Simulation summary

[r2SCAN] TaFeNiRu [Pmmm]: energy above hull = 81 meV/atom, cohesive energy = 6.10 eV/atom, states at Fermi level = 0.47 per eV per atom, unenhanced Sommerfeld coefficient = 4.48 mJ/(mol K²), density = 12.36 g/cm³, formation energy with spin-orbit coupling = -0.214 eV/atom
[PET-MAD, harmonic, on a structure that the potential relaxed and DFT didn't] Ir2WTe6 [P-1]: ratio of the lowest phonon gap's upper edge to its lower (1 if there is no gap) by a learned potential = 1.07, zero-point energy by a learned potential = 22.7 meV per atom, vibrational entropy at 298 K by a learned potential = 369.0 J/(mol K)